Compound, Space group, Functional, Result
KTl2TbCl6, P21/c, r2SCAN+rVV10, electric field gradient Vzz at K 1.06 ×10²¹ V/m²; quadrupole asymmetry parameter for potassium 0.28; modulus of the potassium nuclear quadrupole coupling e²Qq/h 1.55 MHz; highest nuclear quadrupole resonance frequency of potassium 0.786 MHz; electric field gradient Vzz at Tl 4.10 ×10²¹ V/m²; quadrupole asymmetry parameter for thallium 0.65
K6MoP4, P63mc, r2SCAN+rVV10, electric field gradient Vzz at Mo 0.51 ×10²¹ V/m²; quadrupole asymmetry parameter for molybdenum 0.00; modulus of the molybdenum nuclear quadrupole coupling e²Qq/h 0.270 MHz; highest nuclear quadrupole resonance frequency of molybdenum 0.081 MHz
Na2CoSi4O10, P-1, r2SCAN+U, electric field gradient Vzz at Co -7.21 ×10²¹ V/m²; quadrupole asymmetry parameter for cobalt 0.93; modulus of the cobalt nuclear quadrupole coupling e²Qq/h 73.2 MHz; highest nuclear quadrupole resonance frequency of cobalt 14.2 MHz
MgCoRh2C, P4/mmm, r²SCAN, electric field gradient Vzz at Mg -0.50 ×10²¹ V/m²; quadrupole asymmetry parameter for magnesium 0.27; modulus of the magnesium nuclear quadrupole coupling e²Qq/h 2.40 MHz; highest nuclear quadrupole resonance frequency of magnesium 0.710 MHz; electric field gradient Vzz at Co -6.37 ×10²¹ V/m²; quadrupole asymmetry parameter for cobalt 0.30